Crystal  Space group  Functional  Remark  Result
ZrIn₃Y₃Se₈  R-3m, #166  HSE06 + SOC  -  undoped Seebeck coefficient at 300 K in the density-of-states scattering model 795 μV K⁻¹; undoped Seebeck coefficient at 600 K in the density-of-states scattering model 420 μV K⁻¹; undoped Seebeck coefficient at 900 K in the density-of-states scattering model 296 μV K⁻¹
Ag₃CsS₂  C2/m, #12  r2SCAN + SOC  The undoped crystal's own electrons and holes change the coefficient by 10 μV/K or more up to 10¹⁸ per cm³ at 600 K and up to 10¹⁹ at 900 K, and the second set's often at heavier doping and lower temperature too. Those values, of which some even have their sign reversed, hang on the gap, and on giving electrons and holes the same relaxation time. r2SCAN usually makes a gap too narrow. HSE06 gives these bands a gap of 1.31 eV  undoped Seebeck coefficient at 600 K in the density-of-states scattering model -605 μV K⁻¹; undoped Seebeck coefficient at 900 K in the density-of-states scattering model -403 μV K⁻¹
CuHg2BSe4  I-4  r2SCAN + SOC  The undoped crystal's own electrons and holes change the coefficient by 10 μV/K or more up to 10¹⁹ per cm³ at 300 K, up to 10²⁰ at 600 K and up to 10²⁰ at 900 K, and the second set's often at heavier doping and lower temperature too. Those values, of which some even have their sign reversed, hang on the gap, and on giving electrons and holes the same relaxation time. r2SCAN usually makes a gap too narrow  undoped Seebeck coefficient at 300 K in the density-of-states scattering model -37 μV K⁻¹; undoped Seebeck coefficient at 600 K in the density-of-states scattering model -25 μV K⁻¹; undoped Seebeck coefficient at 900 K in the density-of-states scattering model -19 μV K⁻¹
costibite CoSbS  -  HSE06 + SOC  -  undoped Seebeck coefficient at 300 K in the density-of-states scattering model 539 μV K⁻¹; undoped Seebeck coefficient at 600 K in the density-of-states scattering model 359 μV K⁻¹; undoped Seebeck coefficient at 900 K in the density-of-states scattering model 291 μV K⁻¹